K₃Mg₂F₇ (space group #139) by TDDFT on the F centre (PBE0, in an embedded cluster) -> TDDFT mean energy of the F-centre absorption band 3.79 eV, TD-DFT energy of the lowest component of the F-centre absorption band 3.64 eV, F-center band splitting (TDDFT) 0.46 eV